DFT results

r2SCAN + spin-orbit coupling run on PrTeCl (P4/nmm), electron transport (remark: The undoped crystal's own electrons and holes change the coefficient by 10 μV/K or more up to 10¹⁸ per cm³ at 600 K and up to 10¹⁹ at 900 K, and the second set's often at heavier doping and lower temperature too. Those values hang on the gap, and on giving electrons and holes the same relaxation time. r2SCAN usually makes a gap too narrow. In the DFT code and without spin-orbit coupling, HSE06 gives these bands a gap of 1.01 eV) finished: highest power factor over relaxation time (300 K) = 3.0 ×10¹⁰ W/(m K² s), highest power factor over relaxation time (600 K) = 8.2 ×10¹⁰ W/(m K² s), highest power factor over relaxation time (900 K) = 15 ×10¹⁰ W/(m K² s)
r2SCAN + spin-orbit coupling run on HfZr2Ni3PdAs4 (Pm), p-type carriers (remark: The undoped crystal's own electrons and holes change the coefficient by 10 μV/K or more up to 10²¹ per cm³ at 300 K, up to 10²¹ at 600 K and up to 10²¹ at 900 K, and the second set's often at heavier doping and lower temperature too. Those values, of which some even have their sign reversed, hang on the overlap, and on giving electrons and holes the same relaxation time. r2SCAN can close a real gap. HSE06 gives these bands no gap) finished: highest power factor over relaxation time (300 K) = 0.71 ×10¹⁰ W/(m K² s), highest power factor over relaxation time (600 K) = 0.72 ×10¹⁰ W/(m K² s), highest power factor over relaxation time (900 K) = 0.14 ×10¹⁰ W/(m K² s)
r2SCAN + spin-orbit coupling run on Y2Se2S (Cmcm), p-type carriers (remark: The undoped crystal's own electrons and holes change the coefficient by 10 μV/K or more up to 10¹⁸ per cm³ at 900 K, and the second set's often at heavier doping and lower temperature too. Those values hang on the gap, and on giving electrons and holes the same relaxation time. r2SCAN usually makes a gap too narrow. HSE06 gives these bands a gap of 1.27 eV) finished: highest power factor over relaxation time (300 K) = 3.6 ×10¹⁰ W/(m K² s), highest power factor over relaxation time (600 K) = 10 ×10¹⁰ W/(m K² s), highest power factor over relaxation time (900 K) = 18 ×10¹⁰ W/(m K² s)
r2SCAN + spin-orbit coupling run on tetragonal PtO, p-type carriers (remark: The undoped crystal's own electrons and holes change the coefficient by 10 μV/K or more up to 10²⁰ per cm³ at 300 K, up to 10²¹ at 600 K and up to 10²¹ at 900 K, and the second set's often at heavier doping and lower temperature too. Those values hang on the overlap, and on giving electrons and holes the same relaxation time. r2SCAN can close a real gap) finished: highest power factor over relaxation time (with a coefficient of at least 100 microvolt per K, 300 K) = 15 ×10¹⁰ W/(m K² s)
HSE06 + spin-orbit coupling run on NbSeBr3 (P2/c), electron transport finished: highest power factor over relaxation time (300 K) = 7.3 ×10¹⁰ W/(m K² s), highest power factor over relaxation time (600 K) = 12 ×10¹⁰ W/(m K² s), highest power factor over relaxation time (900 K) = 12 ×10¹⁰ W/(m K² s)
HSE06 + spin-orbit coupling run on Ag2Mo3Te3O16 (C2), electron transport finished: highest power factor over relaxation time (300 K) = 5.5 ×10¹⁰ W/(m K² s), highest power factor over relaxation time (600 K) = 7.1 ×10¹⁰ W/(m K² s), highest power factor over relaxation time (900 K) = 7.0 ×10¹⁰ W/(m K² s)
HSE06 + spin-orbit coupling run on AgTaF6 (P-31c), electron transport (remark: The electrons are so heavy that they may hop rather than move in bands, which the calculation assumes) finished: highest power factor over relaxation time (300 K) = 7.3 ×10¹⁰ W/(m K² s), highest power factor over relaxation time (600 K) = 7.2 ×10¹⁰ W/(m K² s), highest power factor over relaxation time (900 K) = 5.9 ×10¹⁰ W/(m K² s)
HSE06 + spin-orbit coupling run on ordered ZnSe0.75S0.25 (R3m), p-type carriers finished: highest power factor over relaxation time (300 K) = 3.7 ×10¹⁰ W/(m K² s)